At the r²SCAN+rVV10 level, Pd$_{2}$BaSb in Pmmn shows a σ$_{abs}$/V for a small spherical nanoparticle in water at λ = 400–700 nm of 23 μm²/μm³ and a σ$_{abs}$/V for a small spherical nanoparticle in water at λ = 700–1350 nm of 8.4 μm²/μm³.